| Compound | Space group | System | Functional | Binding energy from the Fermi level [eV] | Binding energy shift [eV] | Initial state part of the shift [eV] | Screening part of the shift [eV] |
|---|---|---|---|---|---|---|---|
| Ca2Ni7 | R-3m | XPS Ca 2p signal, reference: calcium, in space group 225 | DFT (r2SCAN) | 344.44 | -1.76 | -2.40 | 0.63 |